Calculated properties

With r2SCAN with spin–orbit coupling, we obtain for smirnite (Bi2O2(TeO3)) a valence spin splitting of 0.00 meV, a conduction spin splitting of 18 meV and a conduction spin splitting coefficient α of 0.24 eV Å. With r²SCAN, we obtain for Li2UPuN4 (I-4m2, No. 119) a mean Bader charge (Li) of 0.88 e, a mean Bader charge (U) of 2.51 e, a mean Bader charge (Pu) of 2.09 e and a mean Bader charge (N) of -1.59 e. Calculations on v_Ga in FeGa3 (P42/mnm, No. 136) (site 4c at 0 0.5 0) with r2SCAN with HSE06 band edges yield a transition level above valence band (+3/+2) of 0.39 eV and a transition level below conduction band (+3/+2) of 0.59 eV. Calculations on ordered Sr3.5Ca0.5IrO6 (R32, No. 155) with r²SCAN yield a bulk modulus of 110 GPa. Calculations on Ni2HfGa (Fm-3m, No. 225) with r²SCAN yield a states at the Fermi level per eV per atom of its element (Ni 3d) of 0.73, a states at the Fermi level per eV per atom of its element (Hf 5d) of 0.72, a states at the Fermi level per eV per atom of its element (Ga 4s) of 0.024 and a states at the Fermi level per eV per atom of its element (Ga 4p) of 0.36. Calculations on ordered Sc3Al0.5Ga0.5O (Fmmm, No. 69) (-0.5% uniaxial strain along [010]) with PBEsol yield a volume of 16.5 Å³ per atom. With LDA, we obtain for FeNiF6 (R-3, No. 148) a largest spin moment on one atom of 3.511 μB. Calculations on Zr3Ti3GaBi2 (P-62m, No. 189) with r²SCAN yield a density of states within about 0.2 eV of the Fermi level of 0.269 states/eV per atom. With r²SCAN, we obtain for Pd5Zn3 (Cmmm, No. 65) (+1.5% biaxial strain in the (010) plane) a density of states within about 0.2 eV of the Fermi level of 0.332 states/eV per atom, an energy relative to the unstrained cell of 3.740 meV/atom and a mean in-plane stress, positive in tension of 2.703 GPa. With r²SCAN, we obtain for La2CoIr3As4 (P-4m2, No. 115) an electrons per atom (filled shells, La 5d) of 2.3, a band centre from the Fermi level (filled shells, La 5d) of -2.86 eV, an electrons per atom (filled shells, La 4f) of 0.2, a band centre from the Fermi level (filled shells, La 4f) of -1.84 eV, an electrons per atom (filled shells, Co 3d) of 7.8 and a band centre from the Fermi level (filled shells, Co 3d) of -2.04 eV. With r2SCAN with HSE06 band edges, we obtain for Ni on Ta's site in Ca2Ta2O7 (C2/m) (remark: further charges may be stable) an emission width at 300 K (electron capture at charge -1) of 0.61 eV. Calculations on CaSn2S3 (I4/mmm, No. 139) with PBEsol (remark: without LO-TO splitting) yield a top optical phonon of 218 cm⁻¹. With HSE06 with spin–orbit coupling, we obtain for BaCdGe (P63/mmc) a undoped conductivity over relaxation time (300 K) of 10 ×10¹⁸ per Ω m s, a undoped conductivity over relaxation time (600 K) of 14 ×10¹⁸ per Ω m s and a undoped conductivity over relaxation time (900 K) of 18 ×10¹⁸ per Ω m s. Calculations on a (101) slab of ordered AgGa0.5Al0.5Se2 (I-4, No. 82) (outermost layer Ag, subsurface Se, Ag, Se and Al, from the bulk band edges) with r2SCAN+rVV10 yield a surface electron affinity of 4.36 eV. Calculations on NdHI2 (R3m, No. 160) (on the lattice of LaHI2) with rVV10+SOC yield a net moment of 0.74 μB per atom. Calculations on Ba3Zn2Al2 (Pbcm) with r²SCAN yield a volume of 31.2 Å³ per atom. Calculations on Pd2PtCu5 (I4/mmm) with r²SCAN yield a states at the Fermi level per eV per atom of its element (Pd 4d) of 0.18, a states at the Fermi level per eV per atom of its element (Pt 5d) of 0.24 and a states at the Fermi level per eV per atom of its element (Cu 3d) of 0.12. Calculations on Au2CuSiTe4 (I-4, No. 82) with PET-OMat-S (machine-learned potential) yield an energy of formation of -0.08 eV per atom. With r²SCAN, we obtain for ordered Ta2Ga0.5Al0.5B (P-6m2, No. 187) a states at the Fermi level per eV per atom of its element (Ta 5d) of 0.35, a states at the Fermi level per eV per atom of its element (Ga 4s) of 0.007, a states at the Fermi level per eV per atom of its element (Ga 4p) of 0.12, a states at the Fermi level per eV per atom of its element (Al 3p) of 0.088 and a states at the Fermi level per eV per atom of its element (B 2p) of 0.024. Calculations on H_i in inverse perovskite Sr3GeO (Pnma, No. 62) (in the growth that favours it most) with r2SCAN+rVV10 with HSE06 band edges yield a formation energy with Fermi level in mid gap of 1.00 eV. With HSE12s, we obtain for Cu4Mg2SiGeS8 (Amm2) a calculated smallest direct gap of 2.527 eV. Calculations on Rb2RuBr2F4 (P-1, No. 2) with r²SCAN yield a mean Bader charge (Rb) of 0.90 e, a mean Bader charge (Ru) of 1.84 e, a mean Bader charge (Br) of -0.47 e and a mean Bader charge (F) of -0.68 e. With PET-MAD-S 1.6 (machine-learned potential), we obtain for MgAg2SiSe4 (I-42m, No. 121) (-1.5% uniaxial strain along [001]) a volume of 25.0 Å³ per atom. Calculations on Sc12Fe6Sn (Im-3, No. 204) with r²SCAN yield a mean spins with what they induce (Fe) of 1.29 μB. With r²SCAN, we obtain for ScPd2Cu (P4/mmm) a reflectance (450 nm) of 65 %, a reflectance (550 nm) of 60 %, a reflectance (633 nm) of 58 % and a reflectance (650 nm) of 57 %. Calculations on LiTaO3 (P4/mbm, No. 127) with r²SCAN yield an energy of formation of -2.84 eV per atom. In experiments on LiTaO3 (hexagonal, R3c), the formation enthalpy is -1419.2 kJ/mol (298 K). With r²SCAN, we obtain for Ba3CaPd8 (R3m) a wavelength (dip in reflectance) of 450 nm and a reflectance (dip in reflectance) of 42 %. Calculations on Mg4CuTl (I422) with PET-OMat-S (machine-learned potential) yield an energy of formation of 0.03 eV per atom. With r2SCAN with HSE06 band edges, we obtain for In vacancy in InGa2N3 (Cmc21) (in equilibrium with the phases into which the crystal would decompose) (remark: further charges may be stable) a formation energy with Fermi level in mid gap of 6.03 eV. Calculations on Sb2Se2Te (R-3m) (+2% uniaxial strain along [11-20], other dimensions held) with HSE06+D3 yield a mean distance to the nearest neighbour of 2.852 Å, a shortest distance from Te to its first shell of neighbours of 3.137 Å and a longest distance from Te to its first shell of neighbours of 3.141 Å. With r²SCAN, we obtain for Sc6ZnSb2 (P-62m, No. 189) an interband ε2 (3 eV) of 10 and an interband ε2 (5 eV) of 7.0. With r2SCAN+rVV10, we obtain for WTe2 (P-6m2, No. 187) (at 300 K) a cubic forces at classical thermal displacements percent of harmonic of 14, a four phonon percent of heat carrying phonons scattering of 4 and a tunnelling percent of conductivity of 0.00.